| compound | space group | functional | theoretical electronic band gap [eV] |
|---|---|---|---|
| RbKNaSb | P63mc | PBEsol | 0.4 |